Simulation summary

Compound  Symmetry  System  Theory  Result
Mg3(BO3)2  Pnnm  -  hybrid DFT (HSE06)  lattice thermal conductivity in its best direction at 300 K by the Boltzmann equation in HSE06 11.98 W/(m K)
Be3V2O8  R3  temperature: 300  hybrid DFT (HSE06)  lattice thermal conductivity in its best direction at 300 K by the Boltzmann equation in HSE06 12.76 W/(m K); mean lattice thermal conductivity with one isotope of each element at 300 K by the Boltzmann equation in HSE06 11.09 W/(m K); share of the heat-carrying phonons' scattering that is by four-phonon collisions at 300 K by the Boltzmann equation in HSE06 6.6 %; free path beyond which half of the heat is carried at 300 K by the Boltzmann equation in HSE06 139.9 nm; lattice thermal conductivity along a at 300 K by the Boltzmann equation in HSE06 10.25 W/(m K); lattice thermal conductivity along b at 300 K by the Boltzmann equation in HSE06 10.25 W/(m K)
Mg3Ta3Nb3O11  P3m1  temperature: 300  hybrid DFT (HSE06)  lattice thermal conductivity in its best direction at 300 K by the Boltzmann equation in HSE06 17.51 W/(m K); mean lattice thermal conductivity with one isotope of each element at 300 K by the Boltzmann equation in HSE06 15.98 W/(m K); share of the heat-carrying phonons' scattering that is by four-phonon collisions at 300 K by the Boltzmann equation in HSE06 1.4 %; free path beyond which half of the heat is carried at 300 K by the Boltzmann equation in HSE06 151.8 nm; lattice thermal conductivity along a at 300 K by the Boltzmann equation in HSE06 17.51 W/(m K); lattice thermal conductivity along b at 300 K by the Boltzmann equation in HSE06 17.51 W/(m K)
Be2AuAlO4  P-3m1  temperature: 300  hybrid DFT (HSE06)  lattice thermal conductivity in its best direction at 300 K by the Boltzmann equation in HSE06 69.07 W/(m K); mean lattice thermal conductivity with one isotope of each element at 300 K by the Boltzmann equation in HSE06 52.83 W/(m K); share of the heat-carrying phonons' scattering that is by four-phonon collisions at 300 K by the Boltzmann equation in HSE06 6.0 %; free path beyond which half of the heat is carried at 300 K by the Boltzmann equation in HSE06 35.6 nm; lattice thermal conductivity along a at 300 K by the Boltzmann equation in HSE06 69.07 W/(m K); lattice thermal conductivity along b at 300 K by the Boltzmann equation in HSE06 69.07 W/(m K)